rhombohedral Ga$_{2}$PAs (R3m, no. 160) was studied in DFT (PBE), where its unit cell volume (hexagonal axes) equals 543.7 Å³, its number of atoms in the cell equals 24 and its volume per atom equals 22.65 Å³.